Task: estimate the r2SCAN+DMFT at 600 K with a fixed double counting result for V2Cr2C3 (space group Cmcm) (double counting: fixed, bands: r2scan, kelvin: 600).
Answer: magnetic ions' share of the states at the poorer edge of the gap by DMFT, taken as 0 if there is no gap or a wide band sets it 0.00 % and electronic heat capacity coefficient by DMFT 13.09 mJ/(mol K²)

Task: estimate the r²SCAN result for ScMo3 (space group Immm).
Answer: energy above hull 95 meV/atom, cohesive energy 5.13 eV/atom, states at Fermi level 0.95 per eV per atom, unenhanced Sommerfeld coefficient 8.92 mJ/(mol K²) and density 8.31 g/cm³